Simulation summary

Formula, Space group, Theory, Net moment [μB per atom]
C12H32CuF2N4O4, "P-1, no. 2", r²SCAN+rVV10, 0.02